PBEsol predicts that LaRh2Pt3 [Cmmm] has a conventional cell volume (Z = 2) of 212.4 Å³.